Calculated properties

DFT-HSE06 predicts that IrNi3CuAl5 (space group P4mm) has an electronic density of states near the Fermi level (within about 0.4 eV) of 0.244 states/eV per atom.
r2SCAN+rVV10 predicts that ReP2H8Br6 (space group #225) has a principal component of the electric field gradient at the phosphorus site of 0.01 ×10²¹ V/m², a η of the EFG at P of 0.00, a principal component of the electric field gradient at the hydrogen site of 1.69 ×10²¹ V/m², a η of the EFG at H of 0.00, an absolute value of eQV_zz/h at the hydrogen nucleus of 0.116 MHz and a maximum hydrogen nuclear quadrupole resonance (NQR) frequency of 0.087 MHz.
DFT-HSE06 predicts that Ni2ZrSi (space group #194) has a computed bandgap of 0.00 eV.
DFT-r2SCAN gives the (010) face of BiO2 (space group #52) (a half layer of Bi termination above O, from the bulk band edges) a surface ionization potential of 5.74 eV.
r2SCAN+D3(BJ) gives PbZn5S6 (space group #156) (remark: doubtful: it includes the strain energy of another functional's geometry) a formation energy per atom of -0.89 eV/atom.
r2SCAN+SOC predicts that Ag3In3SnS8 (space group #166) has a r2SCAN band gap with spin-orbit coupling of 0.45 eV.
r2SCAN+rVV10 gives Bi4I (space group #12) a shear modulus of 11.5 GPa, a Young's modulus of 30.6 GPa, a transverse contraction ratio of 0.33, a calculated density of 8.59 g/cc, a bulk modulus of 29.2 GPa and a universal anisotropy index (5G_V/GR + KV/KR − 6) of 0.87.
DFT-r2SCAN predicts that Ni6ZnAl (space group #123) has a principal component of the electric field gradient at the zinc site of 0.35 ×10²¹ V/m², a η of the EFG at Zn of 0.00, an absolute value of eQV_zz/h at the zinc nucleus of 1.04 MHz, a maximum zinc nuclear quadrupole resonance (NQR) frequency of 0.312 MHz, a principal component of the electric field gradient at the aluminum site of -0.18 ×10²¹ V/m² and a η of the EFG at Al of 0.00.